DFT results

Compound; Space group; Functional; Remark; Result
TaV2Pd2; Fmmm; r2SCAN; -; "unit-cell volume 298.1 Å³; number of atoms in the cell 20"
MgYCuZn; F-43m; HSE06; -; "unit cell volume 308.5 Å³; number of atoms in the cell 16"
ordered Zn₀.₅Hg₀.₅Se₀.₇₅Te₀.₂₅; Pm; Stillinger-Weber (force field); -; "volume of the conventional unit cell 212.5 Å³; number of atoms in the cell 8; volume per atom 26.56 Å³"
AgZr₂; Fmmm; EAM (force field); doubtful: it relaxed to a cell whose proportions differ from the given one's by over 8%; "unit cell volume 256.8 Å³; number of atoms in the cell 12; volume per atom 21.40 Å³"
TiNF; Pmmn; vdW-DF-cx; -; "unit cell volume 71.04 Å³; number of atoms in the cell 6"
Ni5InSn2; Cmmm; HSE06; -; unit cell volume (Z = 2) 223.1 Å³
BaGe7P10; P1; PBEsol; -; volume of the unit cell (Z = 1) 386.9 Å³
AuAt₂Cl; Cm; r2SCAN+rVV10; -; "unit cell volume 277.9 Å³; number of formula units Z 2"
SeI2; P4/mmm; r2SCAN+rVV10; -; unit cell volume (3 atoms) 102.9 Å³
In₃AlP₂Sb₂; Cm; SevenNet-0 (machine-learned potential); -; "unit-cell volume 944.3 Å³; number of formula units Z 4"
RuNi₃SiGe; Pm; r2SCAN; -; "unit cell volume 142.8 Å³; number of atoms in the cell 12"
KNaZnP₂O₇; P2₁/c; r2SCAN; -; "unit cell volume 676.3 Å³; number of atoms in the cell 48"